{"compound": "C15 EuIr2", "method": "r²SCAN+U", "site-averaged Eu spin moment (incl. induced contributions) [μB]": 6.32}
{"compound": "Ca2FeSbO6", "space_group": "No. 87", "method": "r2SCAN", "site-averaged Fe spin moment (incl. induced contributions) [μB]": 4.93}
{"compound": "rutile ruthenium(IV) oxide", "method": "r2SCAN", "remark": "The state that began with all its spins parallel has lost its moments, and lies 31 meV per spin above this order in r2SCAN, which is far less than parallel spins do in the model. So its spins don't follow the model, and none of these values can be relied on", "site-averaged Ru spin moment (incl. induced contributions) [μB]": 1.19}
{"compound": "VCr3", "space_group": "No. 63", "method": "r2SCAN", "site-averaged V spin moment (incl. induced contributions) [μB]": 1.6}
{"compound": "Ag3Cd2RuO6", "space_group": "No. 12", "method": "r2SCAN", "site-averaged Ru spin moment (incl. induced contributions) [μB]": 2.89}
{"compound": "La3MnC3", "space_group": "No. 63", "method": "r2SCAN", "site-averaged Mn spin moment (incl. induced contributions) [μB]": 0.71}
{"compound": "CoInGaO4", "space_group": "Imma", "method": "r²SCAN+U", "site-averaged Co spin moment (incl. induced contributions) [μB]": 3}
{"compound": "CuMn3O8", "space_group": "R-3m", "method": "r2SCAN", "site-averaged Mn spin moment (incl. induced contributions) [μB]": 2.65}
{"compound": "Al2TiBr8", "space_group": "No. 58", "method": "r²SCAN+U+rVV10", "site-averaged Ti spin moment (incl. induced contributions) [μB]": 2}
{"compound": "MnIn(BF4)2", "space_group": "P-3m1", "method": "r²SCAN+U", "site-averaged Mn spin moment (incl. induced contributions) [μB]": 4}
{"compound": "CuMg5O6", "space_group": "No. 12", "method": "r2SCAN", "site-averaged Cu spin moment (incl. induced contributions) [μB]": 1}
{"compound": "ScCoIn", "space_group": "No. 63", "method": "r2SCAN", "site-averaged Co spin moment (incl. induced contributions) [μB]": 1.18}
{"compound": "Ba4FeRuO8", "space_group": "No. 65", "method": "r²SCAN+U", "site-averaged Fe spin moment (incl. induced contributions) [μB]": 5, "site-averaged Ru spin moment (incl. induced contributions) [μB]": 3}
{"compound": "Y7Ni2Se2", "space_group": "No. 44", "method": "r2SCAN", "site-averaged Ni spin moment (incl. induced contributions) [μB]": 0.05}
{"compound": "ScInIrO6", "space_group": "No. 163", "method": "r2SCAN", "site-averaged Ir spin moment (incl. induced contributions) [μB]": 2.75}
{"compound": "EuZnSi", "space_group": "P63/mmc", "method": "r²SCAN+U", "site-averaged Eu spin moment (incl. induced contributions) [μB]": 7.03}
{"compound": "AgNiSe2", "space_group": "No. 194", "method": "r2SCAN", "site-averaged Ni spin moment (incl. induced contributions) [μB]": 0.91}
{"compound": "Pb2TiVO6", "space_group": "No. 107", "method": "r²SCAN+U", "site-averaged V spin moment (incl. induced contributions) [μB]": 1}
{"compound": "CaMoF6", "space_group": "C2/m", "method": "r²SCAN+U", "site-averaged Mo spin moment (incl. induced contributions) [μB]": 2}
{"compound": "potassium tetrachlorocobaltate", "space_group": "No. 11", "method": "r²SCAN+U+rVV10", "site-averaged Co spin moment (incl. induced contributions) [μB]": 3}
{"compound": "Ag2Ru2O7", "space_group": "No. 227", "method": "r2SCAN", "site-averaged Ru spin moment (incl. induced contributions) [μB]": 1.69}
{"compound": "MgMn3CrO8", "space_group": "C2/m", "method": "r2SCAN", "site-averaged Cr spin moment (incl. induced contributions) [μB]": 2.87}
{"compound": "TaWO6", "space_group": "No. 225", "method": "r2SCAN", "site-averaged O spin moment (incl. induced contributions) [μB]": 0.17}
{"compound": "Zn2NiTeO6", "space_group": "No. 15", "method": "r²SCAN+U", "site-averaged Ni spin moment (incl. induced contributions) [μB]": 2}
{"compound": "CaV(PO4)2", "space_group": "C2/m", "method": "r²SCAN+U", "site-averaged V spin moment (incl. induced contributions) [μB]": 1}
{"compound": "AgCrTiS4", "space_group": "No. 8", "method": "r2SCAN", "site-averaged Cr spin moment (incl. induced contributions) [μB]": 3}